Calculated properties

Cl$_8$Mn$_2$Pd (C2/m) by r2SCAN+U+rVV10 => electron density of states mass 13 m_e, effective density of conduction states at 300 K 1.2e+21 per cm³, distance to the next conduction band of its spin 1.14 eV, hole mass 23 m_e, hole density of states mass 21 m_e, effective density of valence states at 300 K 2.5e+21 per cm³
Ca3BiP (P4/mbm) by r2SCAN+rVV10 => electron density of states mass 0.23 m_e, effective density of conduction states at 300 K 2.8e+18 per cm³, distance to the next conduction band 0.24 eV, hole mass 0.28 m_e, hole density of states mass 0.44 m_e, effective density of valence states at 300 K 7.4e+18 per cm³
La$_2$O$_6$W (P2$_1$/c) by r2SCAN => electron density of states mass 2.2 m_e, effective density of conduction states at 300 K 8.3e+19 per cm³, distance to the next conduction band 0.20 eV, hole mass 5.8 m_e, hole density of states mass 8.6 m_e, effective density of valence states at 300 K 6.4e+20 per cm³
C$_{18}$H$_{24}$Cl$_2$N$_4$O$_2$ (P$\bar{1}$) by r2SCAN+rVV10 => electron density of states mass 6.2 m_e, effective density of conduction states at 300 K 3.9e+20 per cm³, distance to the next conduction band 0.26 eV, hole mass 8.1 m_e, hole density of states mass 7.9 m_e, effective density of valence states at 300 K 5.6e+20 per cm³